Computed values

Crystal  Space group  Functional  Remark  Result
RbGeCl3  P21/m  r2SCAN+rVV10  -  formation enthalpy -1.56 eV per atom
MgLa2Y  #99  DFT (PBEsol)  without LO-TO splitting  highest-frequency Γ mode without LO–TO splitting 204 1/cm
Cs2PdI2Br2  Pmm2  r2SCAN+rVV10 shifted to the HSE06 gap  -  computed E_onset − E_g 0.78 eV; energy at which direct absorption first reaches 10 per micrometre 3.09 eV; direct absorption coefficient at 589 nm 0.00 per μm; ideal solar cell efficiency η (thickness L = 0.5 μm, direct absorption) 4.6 %
Ba2YBiO6  #148  r2SCAN meta-GGA  -  average on-site force constant of Ba 86 N/m; average on-site force constant of Y 251 N/m; average on-site force constant of Bi 490 N/m; average on-site force constant of O 145 N/m
single-layer GeS/MoSi2(110) interface  -  r2SCAN+rVV10 with HSE06 band edges  the sheet didn't stay whole; this method failed a lab check: a barrier's change between two contacts, against spectra  barrier height Φ_Bn 0.949 eV; barrier height Φ_Bp 1.45 eV
LaAg2Ga  #38  r2SCAN meta-GGA  -  bandwidth of hyperbolic dispersion 0.00 eV; interband ε_2 averaged over 800–2500 nm 44
SrCaRhCu  #38  r2SCAN meta-GGA  -  absolute value of the nuclear quadrupole coupling constant of calcium 2.06 MHz; highest Ca NQR frequency 0.414 MHz; EFG tensor eigenvalue V_zz for Rh 2.00 ×10²¹ V/m²; Rh quadrupolar asymmetry parameter η_Q 0.50; EFG tensor eigenvalue V_zz for Cu 4.26 ×10²¹ V/m²; Cu quadrupolar asymmetry parameter η_Q 0.91
Pd2Al  #62  r2SCAN+rVV10  -  cell volume per atom 14.2 Å³/atom